First-principles data

r2SCAN gives Zn$_2$AuLa$_3$ in No. 123 a formation energy from the elements of -0.51 eV atom⁻¹.

HSEsol gives In$_4$MgSe$_7$ in No. 5 a formation energy from the elements of -0.77 eV atom⁻¹.

r2SCAN gives IrK$_2$Rb$_2$O$_4$ in No. 12 a formation energy from the elements of -1.37 eV atom⁻¹.

r2SCAN predicts that AlGa$_3$Sc$_5$ in No. 193 has a formation energy from the elements of -0.57 eV atom⁻¹.

r²SCAN+U+rVV10 predicts that MgCo2Si4O10F2 in C2/m has a formation energy from the elements of -2.82 eV atom⁻¹.

LDA gives Ir4CoAl5 in P4/mmm (remark: doubtful: it includes the strain energy of another functional's geometry) a formation energy from the elements of -0.87 eV atom⁻¹.

r2SCAN predicts that YbPo in No. 225 has a formation energy from the elements of -1.51 eV atom⁻¹.

r²SCAN+rVV10 gives ordered In$_{0.5}$Al$_{0.5}$Se in No. 8 a formation energy from the elements of -0.77 eV atom⁻¹.

r2SCAN predicts that CuSrBaSF$_3$ in No. 129 has a formation energy from the elements of -3.12 eV atom⁻¹.

PET-MAD-S 1.6 (machine-learned potential) gives Ga$_4$ZnP$_4$S in No. 160 a formation energy from the elements of -0.61 eV atom⁻¹.

r2SCAN predicts that LiHfF5 in C2/c has a formation energy from the elements of -3.78 eV atom⁻¹.

r²SCAN0 predicts that Sc$_7$BiY$_8$O$_{24}$ in No. 2 has a formation energy from the elements of -3.71 eV atom⁻¹.

HSE06 predicts that WZr$_2$Si$_6$ in No. 21 has a formation energy from the elements of -0.48 eV atom⁻¹.

r2SCAN predicts that CuPt$_2$Pd$_5$ in No. 71 has a formation energy from the elements of -0.07 eV atom⁻¹.

r²SCAN+rVV10 gives Cs2ZrIBr5 in I4mm a formation energy from the elements of -1.84 eV atom⁻¹.

r2SCAN predicts that In$_4$Pd$_2$YSr in No. 38 has a formation energy from the elements of -0.70 eV atom⁻¹.

TM gives ScFe$_2$WN in No. 123 a formation energy from the elements of -0.10 eV atom⁻¹.

vdW-DF-cx predicts that β-iron(II) sulfate has a formation energy from the elements of -1.25 eV atom⁻¹. As measured, FeSO4 (phase not stated) has a formation enthalpy of -928.4 kJ/mol (298 K).

N12 predicts that PbSi$_4$GeC$_4$ in No. 8 has a formation energy from the elements of 0.35 eV atom⁻¹.

r2SCAN gives Ta3W2Cr in Cmmm a formation energy from the elements of -0.01 eV atom⁻¹.

r2SCAN predicts that Cu$_2$Zr$_3$ in No. 123 has a formation energy from the elements of -0.09 eV atom⁻¹.

PBEsol gives SrPtSb2 in Cmmm a formation energy from the elements of -0.73 eV atom⁻¹.

r2SCAN predicts that Al$_4$Co$_5$Ti in No. 123 (remark: doubtful: it includes the strain energy of another functional's geometry) has a formation energy from the elements of -0.53 eV atom⁻¹.

vdW-DF-cx predicts that Zr$_2$CN in No. 99 (remark: doubtful: it includes the strain energy of another functional's geometry) has a formation energy from the elements of -1.53 eV atom⁻¹.